## YPSe₂S₂ (P1̄), positive charge carriers (holes)
r2SCAN + spin-orbit coupling results
highest power factor normalised by the relaxation time at 300 K: 9.6 ×10¹⁰ W/(m K² s)
highest power factor normalised by the relaxation time at 600 K: 19 ×10¹⁰ W/(m K² s)
highest power factor normalised by the relaxation time at 900 K: 24 ×10¹⁰ W/(m K² s)

## NdCdGa intermetallic (P6̄2m), positive charge carriers (holes)
r2SCAN + spin-orbit coupling results
remark: The undoped crystal's own electrons and holes change the coefficient by 10 μV/K or more up to 10²⁰ per cm³ at 300 K, up to 10²¹ at 600 K and up to 10²¹ at 900 K, and the second set's often at heavier doping and lower temperature too. Those values, of which some even have their sign reversed, hang on the overlap, and on giving electrons and holes the same relaxation time. r2SCAN can close a real gap. In the DFT code and without spin-orbit coupling, HSE06 gives these bands no gap
highest power factor normalised by the relaxation time at 300 K: 4.6 ×10¹⁰ W/(m K² s)
highest power factor normalised by the relaxation time at 600 K: 8.6 ×10¹⁰ W/(m K² s)
highest power factor normalised by the relaxation time at 900 K: 7.7 ×10¹⁰ W/(m K² s)

## CuAl2AsSe2 (I-4m2), holes
r2SCAN + spin-orbit coupling results
remark: The undoped crystal's own electrons and holes change the coefficient by 10 μV/K or more up to 10¹⁸ per cm³ at 900 K, and the second set's often at heavier doping and lower temperature too. Those values hang on the gap, and on giving electrons and holes the same relaxation time. r2SCAN usually makes a gap too narrow. HSE06 gives these bands a gap of 1.77 eV
highest power factor normalised by the relaxation time at 300 K: 14 ×10¹⁰ W/(m K² s)
highest power factor normalised by the relaxation time at 600 K: 39 ×10¹⁰ W/(m K² s)
highest power factor normalised by the relaxation time at 900 K: 57 ×10¹⁰ W/(m K² s)

## ordered Cs₀.₅Li₀.₅Br (P4/nmm), conduction-band electrons
r2SCAN + spin-orbit coupling results
maximum PF/τ at 300 K with a Seebeck coefficient of at least 100 μV/K in magnitude: 2.5 ×10¹⁰ W/(m K² s)
maximum PF/τ at 600 K with a Seebeck coefficient of at least 100 μV/K in magnitude: 7.0 ×10¹⁰ W/(m K² s)
maximum PF/τ at 900 K with a Seebeck coefficient of at least 100 μV/K in magnitude: 16 ×10¹⁰ W/(m K² s)